DFT results

Cu2STe [P-4m2, No. 115] (biaxially strained by +0.8% in the (100) plane) was studied in PBEsol+DMFT, where its electronic heat capacity coefficient γ equals 5.144 mJ/(mol K²).
Am2O2Br [C2/m] was studied in r2SCAN meta-GGA, where its energy above hull equals 0.0 meV/atom, its cohesive energy equals 5.20 eV/atom, its states at Fermi level equals 0.52 per eV per atom, its unenhanced Sommerfeld coefficient equals 6.15 mJ/(mol K²), its density equals 9.46 g/cm³ and its formation energy with spin-orbit coupling equals -2.896 eV/atom.
SnGe3 [P-4m2] was studied in r2SCAN meta-GGA, where its isochoric heat capacity (50 K) equals 30.8 J/(mol K), its isochoric heat capacity (100 K) equals 62.0 J/(mol K), its isochoric heat capacity (200 K) equals 86.8 J/(mol K), its isochoric heat capacity (298 K) equals 93.6 J/(mol K), its isochoric heat capacity (600 K) equals 98.0 J/(mol K) and its isochoric heat capacity (1000 K) equals 99.2 J/(mol K).
Hf4AlC3 [P6_3/mmc, No. 194] was studied in r2SCAN meta-GGA, where its vibrational entropy (50 K) equals 12.0 J/(mol K), its vibrational entropy (100 K) equals 52.0 J/(mol K), its vibrational entropy (200 K) equals 126.4 J/(mol K), its vibrational entropy (298 K) equals 184.0 J/(mol K), its vibrational entropy (600 K) equals 306.4 J/(mol K) and its vibrational entropy (1000 K) equals 404.0 J/(mol K).
Within r2SCAN meta-GGA, Ba5Al5Ge [P-6m2] is found to have an energy above hull of 7 meV/atom, a cohesive energy of 3.30 eV/atom, a states at Fermi level of 0.31 per eV per atom, an unenhanced Sommerfeld coefficient of 8.0 mJ/(mol K²) and a density of 4.29 g/cm³.
Within r2SCAN meta-GGA, Pd2PtZn2 [Cmmm] is found to have an energy above hull of 90 meV/atom, a cohesive energy of 3.82 eV/atom, a states at Fermi level of 0.25 per eV per atom, an unenhanced Sommerfeld coefficient of 2.95 mJ/(mol K²), a density of 12.18 g/cm³ and a formation energy with spin-orbit coupling of -0.435 eV/atom.
Within PBEsol+DMFT, NiH3 [Pm-3m] is found to have an electronic heat capacity coefficient γ of 2.152 mJ/(mol K²).
Within r2SCAN meta-GGA, LiCaSnN [I4mm, No. 107] is found to have an energy above hull of 0.0 meV/atom, a cohesive energy of 3.60 eV/atom, a states at Fermi level of 0.22 per eV per atom, an unenhanced Sommerfeld coefficient of 2.08 mJ/(mol K²), a density of 4.28 g/cm³ and a formation energy with spin-orbit coupling of -0.674 eV/atom.
Within PBEsol+DMFT, Ti4CN [I-4m2, No. 119] is found to have an electronic heat capacity coefficient γ of 8.484 mJ/(mol K²).
Within r2SCAN meta-GGA, Co4SnSb12 [Im-3] is found to have an energy above hull of 86 meV/atom, a cohesive energy of 3.15 eV/atom, a states at Fermi level of 0.36 per eV per atom, an unenhanced Sommerfeld coefficient of 14.4 mJ/(mol K²), a density of 7.90 g/cm³ and a formation energy with spin-orbit coupling of -0.045 eV/atom.
Within r2SCAN meta-GGA, Zr2CrCo3 [R-3m, No. 166] is found to have an energy above hull of 107 meV/atom, a cohesive energy of 4.96 eV/atom, a states at Fermi level of 0.76 per eV per atom, an unenhanced Sommerfeld coefficient of 10.80 mJ/(mol K²) and a density of 7.86 g/cm³.
ScAg2 [I4/mmm] was studied in r2SCAN meta-GGA, where its isochoric heat capacity (50 K) equals 29.4 J/(mol K), its isochoric heat capacity (100 K) equals 54.3 J/(mol K), its isochoric heat capacity (200 K) equals 68.4 J/(mol K), its isochoric heat capacity (298 K) equals 71.7 J/(mol K), its isochoric heat capacity (600 K) equals 74.1 J/(mol K) and its isochoric heat capacity (1000 K) equals 74.7 J/(mol K).
VNi9Al2 [P4/mmm, No. 123] was studied in r2SCAN meta-GGA, where its energy above hull equals 0.0 meV/atom, its cohesive energy equals 4.85 eV/atom, its states at Fermi level equals 0.50 per eV per atom, its unenhanced Sommerfeld coefficient equals 14.2 mJ/(mol K²) and its density equals 8.04 g/cm³.
La6AuN [R-3, No. 148] was studied in r2SCAN meta-GGA, where its energy above hull equals 90 meV/atom, its cohesive energy equals 4.53 eV/atom, its states at Fermi level equals 0.69 per eV per atom, its unenhanced Sommerfeld coefficient equals 13.04 mJ/(mol K²), its density equals 6.60 g/cm³ and its formation energy with spin-orbit coupling equals -0.561 eV/atom.
Sr5Ga2Sb [I4/mcm, No. 140] was studied in r2SCAN meta-GGA, where its energy above hull equals 3 meV/atom, its cohesive energy equals 2.81 eV/atom, its states at Fermi level equals 0.39 per eV per atom, its unenhanced Sommerfeld coefficient equals 7.28 mJ/(mol K²), its density equals 4.14 g/cm³ and its formation energy with spin-orbit coupling equals -0.660 eV/atom.
Ti5Ge [Cmmm, No. 65] was studied in r2SCAN meta-GGA, where its energy above hull equals 67 meV/atom, its cohesive energy equals 4.82 eV/atom, its states at Fermi level equals 0.77 per eV per atom, its unenhanced Sommerfeld coefficient equals 10.92 mJ/(mol K²) and its density equals 5.21 g/cm³.
CaCu3Sn4O12 [Im-3, No. 204] was studied in harmonic phonons (r²SCAN+U, with PBEsol+U's Born charges), where its vibrational entropy at 298 K by r2SCAN+U equals 392 J/(mol K), its harmonic heat capacity at 298 K by r2SCAN+U equals 384 J/(mol K), its lowest phonon among the waves that double the cell (negative if imaginary) by r2SCAN+U equals 83 cm⁻¹, its ratio of the lowest phonon gap's upper edge to its lower (1 if there is no gap) by r2SCAN+U equals 1.06, its highest phonon at Γ without the LO shift by r2SCAN+U equals 696 cm⁻¹ and its most imaginary phonon (negative, or 0 if there is none) by r2SCAN+U equals 0 cm⁻¹.
Within r2SCAN meta-GGA, Au2In3Sn [R3m, No. 160] is found to have an energy above hull of 6 meV/atom, a cohesive energy of 3.14 eV/atom, a states at Fermi level of 0.34 per eV per atom, an unenhanced Sommerfeld coefficient of 4.86 mJ/(mol K²), a density of 9.83 g/cm³ and a formation energy with spin-orbit coupling of -0.267 eV/atom.
Within r²SCAN+rVV10, a-B–N–H (38 at.% B, 38 at.% N and 24 at.% H, density 3.210 g/cm³) (remark: a learned potential made the glass; the glass is under strong stress) is found to have a vibrational entropy at 300 K of 0.433 k_B per atom and a zero-point energy of 204 meV/atom.
Ca2PtAg [Fm-3m, No. 225] was studied in r2SCAN meta-GGA, where its energy above hull equals 39 meV/atom, its cohesive energy equals 3.82 eV/atom, its states at Fermi level equals 0.53 per eV per atom, its unenhanced Sommerfeld coefficient equals 5.00 mJ/(mol K²), its density equals 7.06 g/cm³ and its formation energy with spin-orbit coupling equals -0.606 eV/atom.
LiGaBr4 (lithium tetrabromogallate) [P2_1/c, No. 14] was studied in r²SCAN+rVV10, where its vibrational entropy (50 K) equals 50.4 J/(mol K), its vibrational entropy (100 K) equals 111.6 J/(mol K), its vibrational entropy (200 K) equals 196.2 J/(mol K), its vibrational entropy (298 K) equals 252.0 J/(mol K), its vibrational entropy (600 K) equals 354.0 J/(mol K) and its vibrational entropy (1000 K) equals 429.6 J/(mol K).
Ca2In3Sn3 [R-3m, No. 166] was studied in r²SCAN, harmonic, at constant volume, where its harmonic heat capacity at 298 K by r2SCAN equals 195.2 J/(mol K).
HfTiO4 (hafnium titanate) [P2/c, No. 13] was studied in r2SCAN meta-GGA, where its isochoric heat capacity (50 K) equals 13.2 J/(mol K), its isochoric heat capacity (100 K) equals 39.6 J/(mol K), its isochoric heat capacity (200 K) equals 84.0 J/(mol K), its isochoric heat capacity (298 K) equals 109.8 J/(mol K), its isochoric heat capacity (600 K) equals 137.4 J/(mol K) and its isochoric heat capacity (1000 K) equals 144.6 J/(mol K).
Within PBEsol+DMFT, Mn2Zr2CSi2 [I4/mmm] is found to have an electronic heat capacity coefficient γ of 43.141 mJ/(mol K²).
Within r2SCAN meta-GGA, Hf3Pt4 [R-3, No. 148] is found to have an energy above hull of 31 meV/atom, a cohesive energy of 7.15 eV/atom, a states at Fermi level of 0.48 per eV per atom, an unenhanced Sommerfeld coefficient of 7.91 mJ/(mol K²), a density of 17.57 g/cm³ and a formation energy with spin-orbit coupling of -1.157 eV/atom.
Rb2ZnH4 [Pnma, No. 62] was studied in r2SCAN meta-GGA, where its vibrational entropy (50 K) equals 32.9 J/(mol K), its vibrational entropy (100 K) equals 74.9 J/(mol K), its vibrational entropy (200 K) equals 132.3 J/(mol K), its vibrational entropy (298 K) equals 173.6 J/(mol K), its vibrational entropy (600 K) equals 263.2 J/(mol K) and its vibrational entropy (1000 K) equals 340.9 J/(mol K).
Within r²SCAN+rVV10, a-AlMgCaOxNy (Al:Mg:Ca = 61:23:16, O:N = 53:47) (remark: a learned potential made the glass) is found to have a vibrational entropy at 300 K of 1.76 k_B per atom and a zero-point energy of 83.5 meV/atom.
V3Fe3C [Fd-3m, No. 227] was studied in r2SCAN meta-GGA, where its energy above hull equals 98 meV/atom, its cohesive energy equals 5.30 eV/atom, its states at Fermi level equals 0.72 per eV per atom, its unenhanced Sommerfeld coefficient equals 11.97 mJ/(mol K²) and its density equals 6.90 g/cm³.
MnRhTiS4 [Cm, No. 8] was studied in r2SCAN meta-GGA, where its vibrational entropy (50 K) equals 14.0 J/(mol K), its vibrational entropy (100 K) equals 53.9 J/(mol K), its vibrational entropy (200 K) equals 133.7 J/(mol K), its vibrational entropy (298 K) equals 193.9 J/(mol K), its vibrational entropy (600 K) equals 309.4 J/(mol K) and its vibrational entropy (1000 K) equals 396.9 J/(mol K).
Within DFT (PBEsol), CdIn2S4 (cadmium thioindate) [I-4, No. 82] is found to have a lowest optical phonon at the zone centre (negative if imaginary) of 71.07 cm⁻¹, a mean linear thermal expansion coefficient at 300 K of 8.301 10⁻⁶/K, a mean Grüneisen parameter at 300 K of 0.495, a heat capacity at constant pressure at 300 K of 161.07 J/(mol K) and an entropy at 298.15 K of 240.52 J/(mol K). Experiment gives CdIn2S4 (Fd-3m) a heat capacity of 166.8 J/(mol K) (300 K). Experiment gives CdIn2S4 (spinel, Fd-3m) a linear thermal expansion coefficient of 8.4 10⁻⁶/K (298 K) and a standard entropy of 242.1 J/(mol K) (298 K, heat capacity integration).
Within PBEsol+DMFT, a (100)-oriented surface of W2Pt4Ni3 [C2/m, No. 12] (slab thickness = 8.1 Å) is found to have an electronic heat capacity coefficient γ of 25.164 mJ/(mol K²).
Within r2SCAN meta-GGA, SmCo2P2 [I4/mmm, No. 139] is found to have an energy above hull of 0.0 meV/atom, a states at Fermi level of 0.39 per eV per atom, an unenhanced Sommerfeld coefficient of 4.65 mJ/(mol K²), a density of 7.70 g/cm³ and a net moment without 4f moments of 0.00 μB per formula unit.